Simulation summary

At the r²SCAN+rVV10 and r²SCAN level, Ba4Si2Te5Se3 (space group P1, #1) (remark: signs depend on the cell's orientation) shows a piezoelectric modulus e21 of -0.02 C/m2, a piezoelectric modulus e22 of 0.00 C/m2, a piezoelectric modulus e23 of 0.01 C/m2, a piezoelectric modulus e24 of -0.03 C/m2, a piezoelectric modulus e25 of -0.02 C/m2 and a piezoelectric modulus e26 of 0.00 C/m2.
According to r2SCAN meta-GGA, germanium(IV) oxide (GeO2) (space group C2, #5) (remark: signs depend on the cell's orientation) has a piezoelectric modulus e34 of 0.16 C/m2 and a piezoelectric modulus e36 of 0.07 C/m2.